Computed values

PtAgAu (C2/m, No. 12) / r2SCAN / energy above hull: 42 meV/atom / cohesive energy: 4.01 eV/atom / states at Fermi level: 0.40 per eV per atom / unenhanced Sommerfeld coefficient: 2.82 mJ/(mol K²) / density: 16.69 g/cm³ / formation energy with spin-orbit coupling: -0.016 eV/atom